DFT results

## PbScIO₆ [P312]
r2SCAN meta-GGA results
conventional cell volume (9 atoms): 132.0 Å³
volume per atom: 14.66 Å³